First-principles data

Compound, Space group, Method, Remark, Result
MgCuAlTe3, "Cm, No. 8", HSE06, -, unit-cell volume (12 atoms) 355.7 Å³; volume per atom 29.64 Å³
La3Hf, "I4/mmm, No. 139", r2SCAN, -, unit-cell volume 254.2 Å³; number of atoms in the cell 8; volume per atom 31.77 Å³
CuCr2S4, C2/m, PBEsol, not the ground state, unit-cell volume (Z = 2) 201.3 Å³
SnSiO4, "C2, No. 5", PBE+D3, -, unit-cell volume 420.3 Å³; number of atoms in the cell 24
Y4In3Cu, "Im-3m, No. 229", PBEsol, -, unit-cell volume (Z = 2) 391.2 Å³
VCl3, "R-3, No. 148", LDA, -, "unit-cell volume (hexagonal axes, 24 atoms) 480.1 Å³"
LaMn2N2, "P-3m1, No. 164", r2SCAN, -, unit-cell volume 68.05 Å³; number of atoms in the cell 5
Pb2YSbO6, "Fm-3m, No. 225", MACE-MPA-0 (machine-learned potential), -, unit-cell volume 597.8 Å³; number of atoms in the cell 40
NaMo3Se3, "P6_3/m, No. 176", r2SCAN, -, unit-cell volume 299.3 Å³; number of atoms in the cell 14
Mg2CdCaSe4, "Cm, No. 8", r2SCAN, -, unit-cell volume (Z = 2) 464.5 Å³
zincblende HgTe, -, r2SCAN, -, unit-cell volume 284.6 Å³; number of formula units Z 4; volume per atom 35.58 Å³
pyrochlore Bi2Sn2O7, "Fd-3m, No. 227", HSE06, -, unit-cell volume (Z = 8) 1191 Å³; volume per atom 13.53 Å³
RuNi2Cu, "P-6m2, No. 187", PET-OMat-S (machine-learned potential), -, unit-cell volume (Z = 1) 47.81 Å³
Bi4Sb2Se4S2Te3, P-1, HSE06+D3, -, unit-cell volume (Z = 1) 446.9 Å³; volume per atom 29.79 Å³
Mn3FeB4, "Pm, No. 6", r2SCAN, -, unit-cell volume (8 atoms) 66.16 Å³
C10H12Br4Cl2CuN2O, "P-1, No. 2", r²SCAN+rVV10, -, unit-cell volume 860.2 Å³; number of atoms in the cell 64